{"compound": "La2Ir2Be", "space_group": "C2/c", "method": "r2SCAN meta-GGA", "cell volume V (20 atoms) [Å³]": 418.0, "volume per atom [Å³]": 20.90}
{"compound": "RbAg2BaTe4", "space_group": "I4mm", "method": "r2SCAN meta-GGA", "unit cell volume (Z = 2) [Å³]": 523.5, "volume per atom [Å³]": 32.72}
{"compound": "Mg2Zn4SeS4Te", "space_group": "Cm", "method": "MACE-MPA-0 (machine-learned potential)", "unit cell volume (24 atoms) [Å³]": 559.2}
{"compound": "InAl3As2Bi2", "space_group": "P3m1", "method": "PET-MAD-S 1.6 (machine-learned potential)", "volume of the unit cell (8 atoms) [Å³]": 229.1, "volume per atom [Å³]": 28.63}